Compound, Space group, Method, Result
Ag2Se, Pn-3m, WC, unit cell volume (Z = 2) 175.4 Å³
OsW₂Te₄, #12, r²SCAN+rVV10, unit cell volume 306.6 Å³; number of formula units Z 2; volume per atom 21.90 Å³
BaAuSn, #194, PET-MAD-S 1.6 (machine-learned potential), unit cell volume (Z = 2) 190.0 Å³
Ag3Ga5, Pmm2, r²SCAN, unit cell volume 138.4 Å³; number of formula units Z 1
NiPdTe, #62, r²SCAN, unit cell volume (12 atoms) 199.6 Å³; volume per atom 16.63 Å³
La₂Rh₂Ag, #10, r²SCAN, unit cell volume 118.4 Å³; number of formula units Z 1
BaSrTiSnO₆, #47, PET-MAD-S 1.6 (machine-learned potential), unit cell volume 130.6 Å³; number of atoms in the cell 10
CsSn₄S₈, #166, r²SCAN+rVV10, unit cell volume (hexagonal axes) 1228 Å³; number of atoms in the cell 39
Na₃CuI₄, #215, r²SCAN, unit cell volume (8 atoms) 315.0 Å³
RbKCdO2, I4mm, LDA, unit cell volume 210.1 Å³; number of atoms in the cell 10
HoCo₃B₂, #191, GGA-PBEsol, unit cell volume (6 atoms) 62.58 Å³
alpha-BeO, -, PBE+D3, unit cell volume 27.59 Å³; number of formula units Z 2
BaAgCdGe₂, #22, PET-OMAD-S (machine-learned potential), unit cell volume 460.9 Å³; number of atoms in the cell 20
Mg₂Zn₃Si₄As₉, #5, r²SCAN, unit cell volume 805.7 Å³; number of formula units Z 2
BaNb₄O₆, #123, r²SCAN, unit cell volume (11 atoms) 144.3 Å³
NaPtAs, #109, r²SCAN, unit cell volume 254.4 Å³; number of atoms in the cell 12; volume per atom 21.20 Å³